Crystal, Symmetry, Theory, Remark, Result
MgHfAsP, #10, r2SCAN+SOC, -, unit cell volume (8 atoms) 157.0 Å³; volume per atom 19.62 Å³
chalcopyrite CdGeAs2, #122, SevenNet-0 (machine-learned potential), -, unit cell volume (Z = 4) 422.6 Å³
Ga3AsTe2Se, #8, r2SCAN+rVV10, -, unit cell volume (Z = 2) 380.5 Å³; volume per atom 27.18 Å³
MgAl2N, #194, SevenNet-0 (machine-learned potential), doubtful: it relaxed to a cell whose proportions differ from the given one's by over 8%, unit cell volume (Z = 2) 117.1 Å³